Formula, Space group, Method, Result
BaSrCa2Au4, R-3m, r2SCAN meta-GGA, modulus of rigidity 14.3 GPa; Young's modulus 37.6 GPa; Poisson's coefficient ν 0.31; volumetric mass density 8.01 g/cc; bulk modulus under hydrostatic loading 27.4 GPa; AU 1.6
Co4ZnAl5, P4/mmm, r2SCAN meta-GGA, modulus of rigidity 97.3 GPa; Young's modulus 241 GPa; Poisson's coefficient ν 0.24; volumetric mass density 6.01 g/cc; bulk modulus under hydrostatic loading 153 GPa; AU 0.75
Sr4CuAu3, Pmm2, r2SCAN meta-GGA, modulus of rigidity 18.6 GPa; Young's modulus 48.1 GPa; Poisson's coefficient ν 0.29; volumetric mass density 7.14 g/cc; bulk modulus under hydrostatic loading 38.9 GPa; AU 0.16
GaGeCN, P3m1, r2SCAN meta-GGA, modulus of rigidity 139 GPa; Young's modulus 335 GPa
Hf2FeRu, P4/mmm, r2SCAN meta-GGA, modulus of rigidity 97.0 GPa; Young's modulus 247 GPa; Poisson's coefficient ν 0.27; volumetric mass density 13.2 g/cc; bulk modulus under hydrostatic loading 183 GPa; AU 0.40
SrMnSbO6, P312, r²SCAN+U, modulus of rigidity 32.2 GPa; Young's modulus 87.4 GPa; Poisson's coefficient ν 0.36; volumetric mass density 4.86 g/cc; bulk modulus under hydrostatic loading 93.9 GPa; AU 2.1
HoVB4, Pbam, r2SCAN meta-GGA, modulus of rigidity 208 GPa; Young's modulus 475 GPa; Poisson's coefficient ν 0.14; volumetric mass density 7.26 g/cc; bulk modulus under hydrostatic loading 218 GPa; AU 0.16
FeSn(BO3)2, P-1, r²SCAN+U, modulus of rigidity 65.7 GPa; Young's modulus 174 GPa; Poisson's coefficient ν 0.32; volumetric mass density 4.92 g/cc; bulk modulus under hydrostatic loading 155 GPa; AU 1.6